InVO4 (Cmcm) by DD-RSH-CAM → calculated VBM–CBM gap 6.38 eV
α-Bi2Te3 by PET-OMat-S+D3(BJ) (machine-learned potential) → lowest zone-center optical phonon frequency (negative if imaginary) 37.86 cm^-1
Ti2Ni2Be15 (#166) by r²SCAN → mean atomic volume 9.0 Å³/atom
NiRh5Pt4 (#123) by r²SCAN → absorption cross section per particle volume (C_abs/V) for a small sphere immersed in water, 400 to 700 nm 8.5 μm²/μm³, absorption cross section per particle volume (C_abs/V) for a small sphere immersed in water, 700 to 1350 nm 1.6 μm²/μm³
K3CdNi2F9 (P-3m1) by r2SCAN+U → first-neighbor distance r(Ni–F) 1.99 Å, first-neighbor distance r(Cd–F) 2.19 Å, first-neighbor distance r(K–F) 2.87 Å
hilgardite-type Eu2B5O9Br by r²SCAN → first-neighbor distance r(B–O) 1.36 Å, first-neighbor distance r(Eu–O) 2.53 Å, first-neighbor distance r(Eu–Br) 3.01 Å
CrNbO4 (#12), for T = 300 K by r2SCAN+U → lattice thermal conductivity (κ_l) along [100] 18 W/mK, κ_L along b 28 W/mK, lattice thermal conductivity κ_l in the c direction 17 W/mK
CdBeO2 (#33), for T = 600 K by r²SCAN → phononic part of the thermal conductivity 3.8 W/mK, lattice contribution to thermal conductivity in the isotopically pure limit 3.9 W/mK, lattice thermal conductivity at a grain size of 100 nm 3.0 W/mK, phononic thermal diffusivity 1.1 mm²/s, C_V per unit volume 3.55 MJ/(m³ K), heat-capacity-weighted anharmonic phonon linewidth as a percentage of frequency 3.7
ordered Cu3Ta0.5Nb0.5S4 (#115) by r²SCAN → CBM effective mass 1.40 m0
Na2AuBi (Cmcm), (310) surface, ending in Na over Bi, Na and 2 Au, from the bulk band edges by r2SCAN+rVV10 → VBM depth below vacuum 2.65 eV
R-3m NaInS2(10-11) on Pnnm InS(010) by r2SCAN+rVV10 with HSE06 band edges → valence band offset (NaInS2 relative to InS) -0.651 eV, conduction band offset (NaInS2 relative to InS) 0.266 eV
Zn2(SeO4)(TeO3) (#4) by r²SCAN → B/G ratio 2.03, P-wave velocity V_P 4.05 km/s, shear-wave speed c_s 2.21 km/s, average sound velocity 2.46 km/s, Debye temperature 307 K, κ_min 0.83 W/mK
breithauptite (NiSb) (#194) by r²SCAN → position of the reflectivity dip 450 nm, reflectance R(λ_dip) 34 %
KAg2HfF8 (P-1) by r²SCAN → energy above the convex hull 77 meV/atom, cohesive energy per atom 4.37 eV/atom, mass per unit volume 5.09 g cm⁻³, formation energy per atom including spin-orbit coupling -2.703 eV/atom
Sn4SbTe3 (#139), 119Sn Mössbauer effect by r2SCAN+rVV10 → average isomer shift relative to CaSnO3 or SnO2 3.17 mm/s
BAs (110)/Ag2MoO4 (110) interface by r2SCAN+rVV10 → work of separation W_sep 1.52 J m-2, closest atomic contact across the interface 1.42 Å, dipole potential step across the interface 0.254 eV